Calculated properties

BLYP gives monoclinic B₂S₃ (remark: it relaxed far from the starting structure) a heat of formation of -0.5 eV/atom. Experiment gives it a formation enthalpy of -252.3 kJ/mol (monoclinic, 298 K).

DFT (r2SCAN) gives Nb₅C₄N (space group P3m1) a heat of formation of -0.7 eV/atom.

MACE-MPA-0 (machine-learned potential) predicts that Cd2Mg3ZnS6 (space group P1) has a heat of formation of -1.1 eV/atom.

DFT (r2SCAN) predicts that AlFe₃Zr₂ (space group P6₃/mmc) has a heat of formation of -0.3 eV/atom.